Calculated properties

SrFe2O6 [#162] was studied in DFT-r2SCAN, where its D_calc equals 4.44 g/cc, its ΔE vs. competing phases equals -40 meV/atom and its cohesive energy Ec equals 4.91 eV/atom.
MnCr2N2 [#139] was studied in DFT-r2SCAN, where its D_calc equals 6.06 g/cc, its ΔE vs. competing phases equals 17 meV/atom, its cohesive energy Ec equals 4.63 eV/atom and its N(EF) equals 0.25 per eV per atom.
Sn2NBr [#15] was studied in optB86b-vdW, where its D_calc equals 5.62 g/cc and its ΔE vs. competing phases equals 76 meV/atom.
Within DFT-r2SCAN, K2NaFeF6 [Fm-3m] is found to have a D_calc of 3.16 g/cc, a ΔE vs. competing phases of -35 meV/atom and a cohesive energy Ec of 4.23 eV/atom.
Within DFT-r2SCAN, Na3SeF [#221] is found to have a D_calc of 3.09 g/cc, a ΔE vs. competing phases of 17 meV/atom and a cohesive energy Ec of 3.25 eV/atom.
Within DFT-r2SCAN, MgAgAs [F-43m] is found to have a D_calc of 5.70 g/cc, a cohesive energy Ec of 2.74 eV/atom and a N(EF) of 0.05 per eV per atom.
Within DFT-r2SCAN, ScCu5 [F-43m] is found to have a D_calc of 7.61 g/cc, a cohesive energy Ec of 4.08 eV/atom and a N(EF) of 0.58 per eV per atom.
Na5Mn4O10 [#1] was studied in r2SCAN+U, where its D_calc equals 4.12 g/cc.
Within DFT-r2SCAN, Na2(N3)F [#12] is found to have a D_calc of 2.29 g/cc, a ΔE vs. competing phases of 14 meV/atom and a cohesive energy Ec of 3.96 eV/atom.
Sr2Fe3O3S2 [Pbam] was studied in DFT-r2SCAN, where its D_calc equals 5.08 g/cc, its ΔE vs. competing phases equals 74 meV/atom and its cohesive energy Ec equals 4.97 eV/atom.
LuReOsSi2 [#119] was studied in DFT-r2SCAN, where its D_calc equals 12.20 g/cc, its cohesive energy Ec equals 6.38 eV/atom and its N(EF) equals 0.64 per eV per atom.
V3Cr2B12 [#166] was studied in DFT-r2SCAN, where its D_calc equals 4.69 g/cc, its cohesive energy Ec equals 6.12 eV/atom and its N(EF) equals 0.082 per eV per atom.
Within DFT-r2SCAN, W2NiIr4Ga [P4/mmm] is found to have a D_calc of 18.69 g/cc, a cohesive energy Ec of 6.80 eV/atom and a N(EF) of 0.49 per eV per atom.
AgInI2 [I4/mcm] was studied in rev-vdW-DF2, where its D_calc equals 6.02 g/cc and its ΔE vs. competing phases equals 20 meV/atom.
Within DFT-r2SCAN, MnCoB [P4/mbm] is found to have a D_calc of 7.33 g/cc, a ΔE vs. competing phases of 121 meV/atom, a cohesive energy Ec of 4.97 eV/atom and a N(EF) of 0.38 per eV per atom.
MgIn2Te [#123] was studied in r2SCAN+rVV10, where its D_calc equals 5.91 g/cc, its ΔE vs. competing phases equals 100 meV/atom, its cohesive energy Ec equals 2.82 eV/atom and its N(EF) equals 0.23 per eV per atom.
ScNbAs2 [#194] (treated as non-magnetic) was studied in DFT-r2SCAN, where its D_calc equals 6.31 g/cc, its cohesive energy Ec equals 5.11 eV/atom and its N(EF) equals 0.08 per eV per atom.
CaAlOsO5 [#15] was studied in r2SCAN+rVV10, where its D_calc equals 5.86 g/cc, its ΔE vs. competing phases equals 21 meV/atom and its cohesive energy Ec equals 6.04 eV/atom.
Cs2CeGaI6 [#225] was studied in r2SCAN+U, where its D_calc equals 4.12 g/cc and its ΔE vs. competing phases equals 55 meV/atom.
Pb2LaF7 [#8] was studied in DFT-r2SCAN, where its D_calc equals 7.26 g/cc and its ΔE vs. competing phases equals 8 meV/atom.
Within DFT-r2SCAN, ZnTiN2 (zinc titanium nitride) [#115] is found to have a D_calc of 4.92 g/cc, a ΔE vs. competing phases of 22 meV/atom and a cohesive energy Ec of 4.98 eV/atom.
TbAuSi [#194] was studied in DFT-PBE, where its D_calc equals 10.12 g/cc, its ΔE vs. competing phases equals -67 meV/atom and its N(EF) equals 0.46 per eV per atom.
Within DFT-r2SCAN, CoAl2 [#225] is found to have a D_calc of 4.24 g/cc, a ΔE vs. competing phases of 250 meV/atom, a cohesive energy Ec of 4.16 eV/atom and a N(EF) of 0.63 per eV per atom.
GdSI [#59] was studied in r2SCAN+rVV10, where its D_calc equals 5.02 g/cc, its ΔE vs. competing phases equals 14 meV/atom and its cohesive energy Ec equals 4.97 eV/atom. Experiment gives GdSI (hexagonal, P-6) a density of 4.98 g/cm³ (X-ray density).
Co3IrO6 [R3] was studied in r2SCAN+U, where its D_calc equals 7.76 g/cc, its ΔE vs. competing phases equals 119 meV/atom and its N(EF) equals 0.30 per eV per atom.
Li2AuIn [#216] was studied in DFT-r2SCAN, where its D_calc equals 7.96 g/cc, its cohesive energy Ec equals 2.77 eV/atom and its N(EF) equals 0.29 per eV per atom.
Within r2SCAN+rVV10, Pa2VO6 [#136] is found to have a D_calc of 8.00 g/cc, a ΔE vs. competing phases of 41 meV/atom and a cohesive energy Ec of 7.46 eV/atom.
NaFe2VN4 [Pmn21] was studied in DFT-r2SCAN, where its D_calc equals 4.21 g/cc, its ΔE vs. competing phases equals 47 meV/atom and its cohesive energy Ec equals 4.75 eV/atom.
Within r2SCAN+rVV10, Rb2CuInBr6 [R-3] is found to have a D_calc of 4.63 g/cc and a cohesive energy Ec of 3.01 eV/atom.
Fe2UO6 [#136] was studied in DFT-r2SCAN, where its D_calc equals 7.07 g/cc, its ΔE vs. competing phases equals 26 meV/atom and its cohesive energy Ec equals 5.89 eV/atom.
Ga2GeS4 [#3] was studied in r2SCAN+rVV10, where its D_calc equals 3.71 g/cc, its ΔE vs. competing phases equals 81 meV/atom and its cohesive energy Ec equals 3.79 eV/atom.
Within DFT-r2SCAN, CuF3 (copper(III) fluoride) [#167] is found to have a D_calc of 4.53 g/cc and a cohesive energy Ec of 3.30 eV/atom.